## MgPb3SnS5 (space group R3m, no. 160)
MACE-MPA-0 (machine-learned potential) results
volume of the conventional unit cell (hexagonal axes, 30 atoms): 745.1 Å³

## Cd6SSe5 (space group P2/m, no. 10)
DFT-PBE results
volume of the conventional unit cell: 279.3 Å³
number of formula units Z: 1

## HfSc5Rh4In6 (space group Amm2)
PET-OMat-S (machine-learned potential) results
unit cell volume: 642.9 Å³
number of formula units Z: 2
volume per atom: 20.09 Å³

## DyPtSn (space group P-62m)
DFT-r2SCAN results
conventional cell volume: 193.3 Å³
number of atoms in the cell: 9

## 2H-molybdenum(IV) telluride
rev-vdW-DF2 results
cell volume: 153.2 Å³
number of atoms in the cell: 6
volume per atom: 25.53 Å³

## cubic Laves phase Mg2La
AM05 results
conventional cell volume: 660.6 Å³
number of atoms in the cell: 24

## Ba3Sc2S6 (space group I4/mmm, no. 139)
DFT-r2SCAN results
cell volume: 611.3 Å³
number of atoms in the cell: 22

## CdHgZn6Te7Se (space group Cm, no. 8)
DFT-r2SCAN results
conventional cell volume: 941.6 Å³
number of atoms in the cell: 32
volume per atom: 29.43 Å³

## LiCaBiCl6 (space group P-31c)
r²SCAN+rVV10 results
unit cell volume (18 atoms): 463.3 Å³
volume per atom: 25.74 Å³

## TiTa2Nb3C3 (space group R3, no. 146)
DFT-PBEsol results
volume of the unit cell (hexagonal axes, Z = 3): 365.7 Å³

## NaCaSbCl6 (space group P312)
MACE-MPA-0+D3(BJ) (machine-learned potential) results
conventional cell volume (Z = 1): 248.2 Å³

## BaMgIr (space group P4/nmm, no. 129)
r²SCAN+rVV10 results
unit-cell volume (6 atoms): 148.6 Å³
volume per atom: 24.76 Å³

## In3Al2N4Sb (space group R3m, no. 160)
DFT-r2SCAN results
unit cell volume (hexagonal axes, 30 atoms): 498.5 Å³

## hcp copper (space group P63/mmc, no. 194)
CHGNet 0.3.0 (machine-learned potential) results
unit cell volume (2 atoms): 23.62 Å³

## scheelite SrWO4 (space group I41/a)
DFT-r2SCAN results
unit-cell volume (Z = 4): 352.0 Å³

## Ge5Si3 (space group Cm, no. 8)
SG4 results
unit cell volume: 342.8 Å³
number of formula units Z: 2
volume per atom: 21.42 Å³